Computed values

tetragonal lanthanum oxyfluoride, conduction electrons; HSE06 + SOC; highest power factor over relaxation time (300 K): 35 ×10¹⁰ W/(m K² s); highest power factor over relaxation time (600 K): 59 ×10¹⁰ W/(m K² s); highest power factor over relaxation time (900 K): 76 ×10¹⁰ W/(m K² s)
Ag2 Cd1 Se3 Si1 Te1 (space group #8), conduction electrons; r²SCAN + SOC (remark: The undoped crystal's own electrons and holes change the coefficient by 10 μV/K or more up to 10¹⁸ per cm³ at 900 K, and the second set's often at heavier doping and lower temperature too. Those values hang on the gap, and on giving electrons and holes the same relaxation time. r2SCAN usually makes a gap too narrow. HSE06 gives these bands a gap of 1.20 eV); highest power factor over relaxation time (with a coefficient of at least 100 microvolt per K, 900 K): 6.9 ×10¹⁰ W/(m K² s)
antiperovskite Er3AlC, conduction electrons; r²SCAN + SOC (remark: The undoped crystal's own electrons and holes change the coefficient by 10 μV/K or more up to 10²⁰ per cm³ at 300 K, up to 10²⁰ at 600 K and up to 10²¹ at 900 K, and the second set's often at heavier doping and lower temperature too. Those values hang on the overlap, and on giving electrons and holes the same relaxation time. r2SCAN can close a real gap. In the DFT code and without spin-orbit coupling, HSE06 gives these bands no gap); highest power factor over relaxation time (300 K): 4.6 ×10¹⁰ W/(m K² s); highest power factor over relaxation time (600 K): 15 ×10¹⁰ W/(m K² s); highest power factor over relaxation time (900 K): 25 ×10¹⁰ W/(m K² s)
Ag2GeO3 (silver metagermanate) (space group #19), conduction electrons; HSE06 + SOC; highest power factor over relaxation time (600 K): 7.4 ×10¹⁰ W/(m K² s); highest power factor over relaxation time (900 K): 13 ×10¹⁰ W/(m K² s)